{"compound": "CsCa(CO3)F", "space_group": "P-62m", "method": "DFT-r2SCAN", "cell volume V (Z = 3) [Å³]": 339.6}
{"compound": "Y2Ge3Te6", "space_group": "C2/m", "method": "r2SCAN+rVV10", "unit cell volume (22 atoms) [Å³]": 673.6}
{"compound": "K2MgGeSeS3", "space_group": "Cm", "method": "r2SCAN+rVV10", "conventional cell volume [Å³]": 386.5, "number of atoms in the cell": 16, "volume per atom [Å³]": 24.16}
{"compound": "CaGe2O5", "space_group": "Pbam", "method": "r2SCANh", "cell volume (Z = 4) [Å³]": 344.0}
{"compound": "PtPbBi", "space_group": "P2_13", "method": "r2SCAN+rVV10", "unit cell volume (Z = 4) [Å³]": 305.9, "volume per atom [Å³]": 25.49}
{"compound": "VCu2Zn", "space_group": "Pmma", "method": "DFT-r2SCAN", "cell volume V [Å³]": 198.9, "number of atoms in the cell": 16}
{"compound": "NbWVSi6", "space_group": "I4mm", "method": "PET-OMat-S (machine-learned potential)", "unit cell volume [Å³]": 248.3, "number of formula units Z": 2}
{"compound": "Sr3Ga4O9", "space_group": "P-1", "method": "DFT-r2SCAN", "volume of the conventional unit cell (Z = 2) [Å³]": 484.5}
{"compound": "Pt3Zn3Ga2", "space_group": "Pm", "method": "PET-OMat-S (machine-learned potential)", "unit cell volume [Å³]": 121.9, "number of atoms in the cell": 8}
{"compound": "PdPtGeSi", "space_group": "Pm", "method": "DFT-PBE", "cell volume V (Z = 2) [Å³]": 128.0, "volume per atom [Å³]": 16.00}
{"compound": "InGaPSb", "space_group": "R3m", "method": "DFT-PBE", "unit cell volume (hexagonal axes) [Å³]": 340.9, "number of formula units Z": 3}
{"compound": "Ti2VFe6AlSi2", "space_group": "Immm", "method": "r2SCAN+rVV10", "unit-cell volume [Å³]": 269.0, "number of atoms in the cell": 24, "volume per atom [Å³]": 11.21}
{"compound": "SnGe", "space_group": "P-3m1", "method": "WC", "cell volume [Å³]": 117.7, "number of atoms in the cell": 4}
{"compound": "Pd2SBr2", "space_group": "I41/amd", "method": "r2SCAN+rVV10", "cell volume V (Z = 4) [Å³]": 572.4}
{"compound": "TaNb2C3", "space_group": "P4/nmm", "method": "DFT-PBEsol", "unit cell volume (12 atoms) [Å³]": 131.9}
{"compound": "La6Co2Ni", "space_group": "P-31m", "method": "DFT-r2SCAN", "unit cell volume (Z = 1) [Å³]": 286.4, "volume per atom [Å³]": 31.82}
{"compound": "SbP2O7", "space_group": "P2_1/c", "method": "DFT-r2SCAN", "volume of the unit cell (Z = 8) [Å³]": 1065}
{"compound": "KBaNiF7", "space_group": "P2_1/m", "method": "r2SCAN+U", "conventional cell volume (20 atoms) [Å³]": 303.2}
{"compound": "Zr7NbNi", "space_group": "Fmm2", "method": "DFT-PBEsol", "unit cell volume [Å³]": 720.7, "number of formula units Z": 4}
{"compound": "TlSnSbBr6", "space_group": "P312", "method": "rSCAN", "conventional cell volume (Z = 1) [Å³]": 343.7, "volume per atom [Å³]": 38.19}
{"compound": "MgAl2ZrO6", "space_group": "R32", "method": "rigid-ion Morse (force field)", "unit cell volume (hexagonal axes) [Å³]": 285.6, "number of atoms in the cell": 30}
{"compound": "CdHg3Se4", "space_group": "I-42m", "method": "HSEsol", "unit-cell volume [Å³]": 453.3, "number of formula units Z": 2}
{"compound": "Pt3Si", "space_group": "I4/mcm", "method": "DFT-r2SCAN", "cell volume V [Å³]": 235.7, "number of formula units Z": 4, "volume per atom [Å³]": 14.73}
{"compound": "Ca3Co4Ga2", "space_group": "C2/m", "method": "DFT-r2SCAN", "cell volume (Z = 2) [Å³]": 339.8, "volume per atom [Å³]": 18.88}